[r2SCAN meta-GGA] iridium(III) sulfide (R-3c, No. 167): rigidity modulus = 97.6 GPa, Young's modulus = 248 GPa, Poisson ratio = 0.27, ρ_calc = 9.74 g/cc, B = 179 GPa, universal elastic anisotropy index = 0.59; vs measured: Ir2S3 (Pbcn): density = 10.2 g/cm³
[r2SCAN meta-GGA] CaAg₃Al₂ (Cmmm, No. 65): rigidity modulus = 41.4 GPa, Young's modulus = 106 GPa, Poisson ratio = 0.28, ρ_calc = 5.92 g/cc, B = 79.1 GPa, universal elastic anisotropy index = 0.19
[r2SCAN meta-GGA] Be₂SeS (I-42d, No. 122): rigidity modulus = 63.2 GPa, Young's modulus = 153 GPa, Poisson ratio = 0.21, ρ_calc = 3.40 g/cc, B = 88.1 GPa, universal elastic anisotropy index = 0.36
[r2SCAN meta-GGA] TlVTeO₆ (P-31c, No. 163): rigidity modulus = 24 GPa, Young's modulus = 63 GPa
[r2SCAN meta-GGA] U₃Pt₄ (R-3, No. 148): rigidity modulus = 24.4 GPa, Young's modulus = 68.6 GPa, Poisson ratio = 0.41, ρ_calc = 16.7 g/cc, B = 122 GPa, universal elastic anisotropy index = 0.19
[r²SCAN+rVV10] Ag₂CdSiSe₄ (I-42m, No. 121): rigidity modulus = 13 GPa, Young's modulus = 36 GPa
[r²SCAN+rVV10] SrPdBi (Pnma, No. 62): rigidity modulus = 29.2 GPa, Young's modulus = 75.8 GPa, Poisson ratio = 0.30, ρ_calc = 8.59 g/cc, B = 61.4 GPa, universal elastic anisotropy index = 0.18
[r2SCAN meta-GGA] TiTaMoAl (P4mm): rigidity modulus = 80.0 GPa, Young's modulus = 207 GPa, Poisson ratio = 0.29, ρ_calc = 8.92 g/cc, B = 167 GPa, universal elastic anisotropy index = 0.05